Q: What does DFT (LDA) give for an Au₃Sn₂(010) slab (space group Fdd2) (10.4 Å thin film)?
A: The work function is 4.56 eV.